At the r2SCAN with HSE06 band edges level, N on O's site in Ba2PtZrO6 in Fm-3m (in the growth that favours it most) shows a formation energy ΔEf with the Fermi level at the center of the bandgap of 3.90 eV.

According to r2SCAN with HSE06 band edges, a vacancy on the As sublattice in zinc diarsenide in P2₁/c, #14 (crystallographic site 4e at (0.39, 0.58, 0.72), synthesis conditions most favoring the defect) (remark: further charges may be stable) has a formation energy ΔEf with the Fermi level at the center of the bandgap of 1.90 eV.

According to r2SCAN+rVV10 with HSE06 band edges, a Te-for-Sb substitution in stibnite antimony trisulfide (4c site (0.03, 0.25, 0.17), most favorable growth conditions for this defect) has a formation energy ΔEf with the Fermi level at the center of the bandgap of 0.40 eV.

At the r2SCAN+rVV10 with HSE06 band edges level, a Pr-for-Cd substitution in Cu₂CdGeTe₂Se₂ in Fmm2, #42 (growth conditions giving the lowest defect formation energy) shows a formation energy ΔEf with the Fermi level at the center of the bandgap of 1.58 eV.

At the r2SCAN with HSE06 band edges level, In on the Al site in In₃AlO₆ in R-3, #148 (3b position, fractional coordinates 0, 0, 0.5, optimal growth conditions for forming the defect) shows a formation energy ΔEf with the Fermi level at the center of the bandgap of 0.44 eV.

According to r2SCAN+rVV10 with HSE06 band edges, a Cl-for-S substitution in cadmium sulfide in P6₃mc, #186 (2b position, (x, y, z) = (1/3, 2/3, 0.44), growth chemical potentials giving the defect its lowest E_form) has a formation energy ΔEf with the Fermi level at the center of the bandgap of -0.17 eV.

At the r2SCAN+rVV10 with HSE06 band edges level, Ti on the Cu site in CuTiPSe₅ in P-1, #2 (Wyckoff position 2i (0.04, 0.35, 0.37), at the chemical potential limit that most favours the defect) (remark: further charges may be stable) shows a formation energy ΔEf with the Fermi level at the center of the bandgap of 2.07 eV.

According to r2SCAN+rVV10 with HSE06 band edges, a N-for-Se substitution in Sr₄Se₃S in P4/mmm, #123 (at (0, 0, 0.25), Wyckoff 2g, synthesis conditions most conducive to this defect) has a formation energy ΔEf with the Fermi level at the center of the bandgap of 1.49 eV.

According to r2SCAN+rVV10 with HSE06 band edges, Sb on the As site in Sr₄SbAsO in I4mm, #107 (growth conditions giving the lowest defect formation energy) has a formation energy ΔEf with the Fermi level at the center of the bandgap of 0.09 eV.

At the r2SCAN with HSE06 band edges level, La on Hg's site in Na2HgO2 in I4/mmm (in the growth that favours it most) (remark: further charges may be stable) shows a formation energy ΔEf with the Fermi level at the center of the bandgap of 2.59 eV.

At the r2SCAN with HSE06 band edges level, Ge on Ca's site in Ca2Ge7O16 in P-4b2 (in the growth that favours it most) (remark: further charges may be stable) shows a formation energy ΔEf with the Fermi level at the center of the bandgap of 1.57 eV.

At the r2SCAN with HSE06 band edges level, a F-for-O substitution in Sr₄RhTaO₈ in Cmmm, #65 (Wyckoff position 4i (0, 0.16, 0), at the chemical potential limit that most favours the defect) shows a formation energy ΔEf with the Fermi level at the center of the bandgap of 1.22 eV.

According to r2SCAN+rVV10 with HSE06 band edges, a vacancy on the Ba sublattice in Ba₅SnTe₆ in C2/m, #12 (Wyck. 2a, frac. coords. 0 0 0, most defect-favoring growth limit) (remark: further charges may be stable) has a formation energy ΔEf with the Fermi level at the center of the bandgap of 0.54 eV.

At the r2SCAN+rVV10 with HSE06 band edges level, a N-for-Se substitution in La₁₀Se₁₉ in P4₂/n, #86 (at (0.07, 0.61, 0.75), Wyckoff 8g, synthesis conditions most conducive to this defect) (remark: further charges may be stable) shows a formation energy ΔEf with the Fermi level at the center of the bandgap of 2.96 eV.

According to r2SCAN with HSE06 band edges, a vacancy on the Cu sublattice in Cu₂HgSiTeS₃ in Cm, #8 (growth conditions giving the lowest defect formation energy) (remark: further charges may be stable) has a formation energy ΔEf with the Fermi level at the center of the bandgap of 0.29 eV.

According to r2SCAN with HSE06 band edges, a native N interstitial in Sr₃BN₃ in P4/mmm, #123 (growth conditions giving the lowest defect formation energy) has a formation energy ΔEf with the Fermi level at the center of the bandgap of 1.36 eV.

At the r2SCAN with HSE06 band edges level, O on the F site in SrVO₂(SeO₃)F in Pbca, #61 (growth conditions giving the lowest defect formation energy) shows a formation energy ΔEf with the Fermi level at the center of the bandgap of 1.13 eV.

At the r2SCAN with HSE06 band edges level, a N-for-O substitution in KTP-type potassium germanyl phosphate (Wyck. 4a, frac. coords. 0.11 0.81 0.53, most defect-favoring growth limit) shows a formation energy ΔEf with the Fermi level at the center of the bandgap of 2.72 eV.

According to r2SCAN with HSE06 band edges, a vacancy on the N sublattice in Ca₃AlN₃ in P2₁/c, #14 (crystallographic site 4e at (0.34, 0.07, 0.68), synthesis conditions most favoring the defect) has a formation energy ΔEf with the Fermi level at the center of the bandgap of 1.34 eV.

According to r2SCAN with HSE06 band edges, a H interstitial in lanthanum diarsenide in Cc, #9 (growth conditions giving the lowest defect formation energy) has a formation energy ΔEf with the Fermi level at the center of the bandgap of 1.21 eV.

According to r2SCAN+rVV10 with HSE06 band edges, a Sb-for-Sn substitution in Cs₂CdSn₃Se₈ in P2₁2₁2₁, #19 (Wyck. 4a, frac. coords. 0.23 0.43 0.98, most defect-favoring growth limit) has a formation energy ΔEf with the Fermi level at the center of the bandgap of 0.54 eV.

According to r2SCAN with HSE06 band edges, interstitial O in spinel ZnIn2O4 in Fd-3m (in the growth that favours it most) has a formation energy ΔEf with the Fermi level at the center of the bandgap of 3.12 eV.

According to r2SCAN+rVV10 with HSE06 band edges, F on S's site in AsS in Pbcn (site 8d at 0.13 0.12 0.45, in the growth that favours it most) has a formation energy ΔEf with the Fermi level at the center of the bandgap of 0.90 eV.

At the r2SCAN with HSE06 band edges level, a Sn-for-Ge substitution in Ge₇Si₂₅ in P1, #1 (Wyck. 1a, frac. coords. 1.0 0.99 0.25, most defect-favoring growth limit) shows a formation energy ΔEf with the Fermi level at the center of the bandgap of 0.53 eV.

According to r2SCAN+rVV10 with HSE06 band edges, a vacancy on the Ba sublattice in Ba₂Ge₂Te₅ in Pna2₁, #33 (Wyck. 4a, frac. coords. 0.18 0.06 0.48, most defect-favoring growth limit) (remark: further charges may be stable) has a formation energy ΔEf with the Fermi level at the center of the bandgap of 1.08 eV.

According to r2SCAN with HSE06 band edges, a Si-for-P substitution in Ag₂Cd₃P₁₀ in R3m, #160 (Wyck. 3a, frac. coords. 0 0 0.53, most defect-favoring growth limit) has a formation energy ΔEf with the Fermi level at the center of the bandgap of 0.93 eV.

According to r2SCAN+rVV10 with HSE06 band edges, a Cl-for-O substitution in palladium iodate in Pbca, #61 (Wyckoff 8c, x = 0.12, y = 0.68, z = 0.61, at equilibrium with the competing phases the host would decompose into) has a formation energy ΔEf with the Fermi level at the center of the bandgap of 2.21 eV.

At the r2SCAN with HSE06 band edges level, Ba vacancy in Ba2BiO4 in P1 (site 1a at 0 0 0, in the growth that favours it most) (remark: further charges may be stable) shows a formation energy ΔEf with the Fermi level at the center of the bandgap of 0.77 eV.

At the r2SCAN+rVV10 with HSE06 band edges level, a Li-for-Zn substitution in ZnIn₂TeSe₃ in P1, #1 (growth conditions giving the lowest defect formation energy) (remark: further charges may be stable) shows a formation energy ΔEf with the Fermi level at the center of the bandgap of 0.46 eV.

At the r2SCAN with HSE06 band edges level, O on F's site in BaCa2(CO3)2F2 in Cmcm (in the growth that favours it most) shows a formation energy ΔEf with the Fermi level at the center of the bandgap of 0.57 eV.

According to r2SCAN+rVV10 with HSE06 band edges, B on S's site in 2H-WS2 in P63/mmc (in the growth that favours it most) has a formation energy ΔEf with the Fermi level at the center of the bandgap of 2.75 eV.

According to r2SCAN+rVV10 with HSE06 band edges, a Zr-for-La substitution in LaPS₄ in I4₁/acd, #142 (Wyck. 8a, frac. coords. 0 0.25 0.38, most defect-favoring growth limit) has a formation energy ΔEf with the Fermi level at the center of the bandgap of 0.89 eV.